First-principles data

With PBE, we obtain for rhombohedral Ga2LuAlO6 [R3] a volume of the conventional unit cell (hexagonal axes) of 316.3 Å³, a number of formula units Z of 3 and a volume per atom of 10.54 Å³.

With r²SCAN+SOC, we obtain for orthorhombic Zr2TeSe [Amm2] a volume of the conventional unit cell (24 atoms) of 531.3 Å³.

With MACE-MPA-0 (machine-learned potential), we obtain for monoclinic Cu2GeSe3 (copper germanium selenide) [Cm] a volume of the conventional unit cell of 537.3 Å³ and a number of formula units Z of 4.

Calculations on monoclinic Sr2Zn4AlInSi2 [C2] with PBEsol yield a volume of the conventional unit cell of 396.6 Å³ and a number of atoms in the cell of 20.

Calculations on monoclinic YSc2In3Te4S2 [C2] with MACE-MPA-0 (machine-learned potential) yield a volume of the conventional unit cell (24 atoms) of 717.5 Å³.

Calculations on cubic Cd4TeSe3 [P-43m] with r²SCAN+rVV10 yield a volume of the conventional unit cell of 239.1 Å³, a number of formula units Z of 1 and a volume per atom of 29.89 Å³.

With PBE, we obtain for orthorhombic MgFeGe [Pnma] a volume of the conventional unit cell of 188.0 Å³ and a number of atoms in the cell of 12.

Calculations on orthorhombic MgSn2Sb2 [Cmc2_1] with r²SCAN+rVV10 yield a volume of the conventional unit cell of 569.4 Å³ and a number of formula units Z of 4.